DFT results

| Formula | Symmetry | Functional | Computed band gap [eV] |
|---|---|---|---|
| YAgO2 | P63/mmc | hybrid DFT (HSE06) | 3.87 |